Calculated properties

Calculations on Fe₃Ni [Immm, No. 71] with PBEsol yield a conventional cell volume (Z = 2) of 88.77 Å³ and a volume per atom of 11.10 Å³. Calculations on ordered Mg₀.₂Zn₀.₈O [C2/m, No. 12] with r2SCAN yield a conventional cell volume of 192.7 Å³, a number of atoms in the cell of 20 and a volume per atom of 9.635 Å³. With r²SCANh, we obtain for NaZnN [Cmme, No. 67] a conventional cell volume of 179.3 Å³ and a number of atoms in the cell of 12. Calculations on orthorhombic barium vanadium sulfide [Cmc2₁, No. 36] with r2SCAN yield a conventional cell volume of 466.8 Å³ and a number of atoms in the cell of 20.